At the DFT-r2SCAN level, the (0001) surface of SrSiTeO6 [P312] (ending in half a plane of Sr over 3 O) shows an energy of occupied surface states above the valence band maximum of 0.29 eV and a mean in-plane tensile surface stress of -1.1 N/m.
At the DFT-r2SCAN level, PrNiSb2 [P4/nmm] shows a Ni–Sb nearest-neighbor distance of 2.53 Å, a Sb–Sb nearest-neighbor distance of 3.11 Å and a Pr–Ni nearest-neighbor distance of 3.26 Å.
At the r2SCAN+rVV10 level, Cd2Sn2Sb3P [C2] (remark: without LO-TO splitting) shows a highest Γ-point phonon frequency of 309 1/cm.
According to DFT-r2SCAN, Cs2LiH3 [Cmcm] has an effective mass of electrons of 0.78 mₑ.
At the OFR2 level, CeRhAs [Pnma] shows a μ_spin(Ce) of 0.00 μB.
At the DFT-HSE06 level, Cd2Zn2Se3Te [Pm] (+4.5% [001]/[010] shear strain) shows a theoretical E_gap of 1.60 eV.
At the DFT-r2SCAN level, Y2RhAuIn4 [Amm2] shows a rhodium electric field gradient (Vzz) of 4.00 ×10²¹ V/m² and a Rh quadrupolar asymmetry parameter ηQ of 0.53.
According to r2SCAN+rVV10 shifted to the HSE06 gap, C2H12Cl4N6Zn [P-1] has a n∞ of 1.64, an electronic part of the relative permittivity (εel) of 2.70, an index of refraction n for 589 nm light of 1.66, a Δn (long-wavelength limit) of 0.079, a double refraction for 589 nm light of 0.083 and an Abbe number (νd) of 46.
At the DFT-r2SCAN level, Mn2B2Si [Cmmm] (-2.4% biaxial strain parallel to (001), zero out-of-plane strain) (remark: without LO-TO splitting) shows a highest Γ-point phonon frequency of 1041 1/cm.
At the DFT-r2SCAN level, Cs4Pt3Hg10 [I4/mmm] shows a compression modulus of 29 GPa.
According to DFT-r2SCAN, BaSrLa4O8 [Pmc2_1] has a mean atomic volume of 17.3 Å^3/atom.
At the DFT-r2SCAN level, Zr2RhPt5 [Pbam] shows a dip position in the reflection spectrum of 580 nm and a R at the reflectance dip of 52 %.
At the DFT-r2SCAN level, MgTa5C6 [C2/m] shows a magnesium electric field gradient (Vzz) of -0.06 ×10²¹ V/m², a Mg quadrupolar asymmetry parameter ηQ of 0.15, an absolute value of eQV_zz/h at the magnesium nucleus of 0.291 MHz and a maximum magnesium nuclear quadrupole resonance (NQR) frequency of 0.087 MHz.
At the DFT-r2SCAN level, the 189Os Mössbauer spectrum of Zr4Os2N [Fd-3m] shows an Os isomer shift relative to a ¹⁸⁹Ir source of -1.38 mm/s.
According to DFT-r2SCAN, Y2ZnO4 [C2/m] has a lattice vibrational free energy at 50 K of 58 meV atom⁻¹, a lattice vibrational free energy at 100 K of 56 meV atom⁻¹, a lattice vibrational free energy at 200 K of 46 meV atom⁻¹, a lattice vibrational free energy at 298 K of 27 meV atom⁻¹, a lattice vibrational free energy at 600 K of -68 meV atom⁻¹ and a lattice vibrational free energy at 1000 K of -250 meV atom⁻¹.
According to DFT-HSE06, TiGeSe [P4/nmm] (+1% [100] uniaxial strain) has a theoretical E_gap of 0.00 eV.